Simulation summary

1. IrAlF6 (space group R-3): DFT-PBEsol CBM effective mass 3.23 m0
2. Cd4MgTe5 (space group I-4m2): DFT-PBEsol CBM effective mass 0.08 m0
3. Rb3In(OH)6 (space group R-3c): DFT (r2SCAN) CBM effective mass 0.47 m0
4. K2AuI (space group P21/m): r2SCAN+rVV10 CBM effective mass 0.54 m0
5. AgZn2InTe4 (space group I-42m): r2SCAN+rVV10 CBM effective mass 0.10 m0
6. KCaIrH6 (space group F-43m): DFT (r2SCAN) CBM effective mass 0.61 m0
7. FeC4O4 (space group Ibam), +2% strain applied along the [100] axis: r2SCAN+rVV10 (remark: doubtful) CBM effective mass 6.45 m0
8. Na3In3RuO8 (space group R-3m): DFT (r2SCAN) CBM effective mass 8.30 m0
9. BaAgFeF7 (space group Cc): r2SCAN+U CBM effective mass 43.00 m0
10. In2GaBP3Sb (space group Amm2): DFT (r2SCAN) (remark: doubtful) CBM effective mass 0.21 m0
11. MgI2 (space group P3m1): GAM CBM effective mass 0.55 m0
12. Rb2Pt3S4 (space group Fmmm): MS2 CBM effective mass 0.89 m0